| Compound | Symmetry | Theory | Result |
|---|---|---|---|
| Ag7Au | #12 | PBEsol | unit cell volume 266.9 Å³; number of atoms in the cell 16; volume per atom 16.68 Å³ |
| cubic perovskite BaNbO3 | - | PET-MAD-S 1.6 (machine-learned potential) | volume of the unit cell (5 atoms) 69.04 Å³ |
| MoPt3 | #47 | r2SCAN | conventional cell volume (4 atoms) 60.73 Å³ |
| N3VZr2 | #164 | PET-OMat-S (machine-learned potential) | volume of the unit cell 66.44 Å³; number of formula units Z 1 |
| CaO6SrTa2 | #121 | MACE-MPA-0 (machine-learned potential) | unit cell volume 259.8 Å³; number of atoms in the cell 20 |
| O40PtTi16V7 | #2 | r2SCAN+U | volume of the unit cell 691.2 Å³; number of formula units Z 1; volume per atom 10.80 Å³ |
| CuNb2O9Sr3 | #12 | r2SCAN | volume of the conventional unit cell (30 atoms) 387.9 Å³ |
| Co2Ga3Ru | #123 | r2SCAN | cell volume 73.30 Å³; number of formula units Z 1 |
| CdTe (cadmium telluride) | - | PBE | unit-cell volume 291.2 Å³; number of formula units Z 4 |
| CdHfO3 | R-3 | r2SCAN | volume of the conventional unit cell (hexagonal axes, Z = 6) 393.7 Å³; volume per atom 13.12 Å³ |
| PbGe3Se4 | Pm | r2SCAN | cell volume V 206.6 Å³; number of formula units Z 1 |
| AgCu | #166 | WC | volume of the conventional unit cell (hexagonal axes) 86.03 Å³; number of formula units Z 3 |
| Cl2NNa5 | #166 | vdW-DF3-opt2 | cell volume (hexagonal axes) 505.2 Å³; number of formula units Z 3 |
| Ge2NiRhSi2 | #8 | MACE-MPA-0 (machine-learned potential) | volume of the unit cell 187.6 Å³; number of formula units Z 2; volume per atom 15.63 Å³ |
| Ga10Lu3Ni | #8 | PBE | unit cell volume 511.0 Å³; number of atoms in the cell 28 |
| CaGaLiN2 | #14 | r2SCAN | unit cell volume 234.2 Å³; number of atoms in the cell 20 |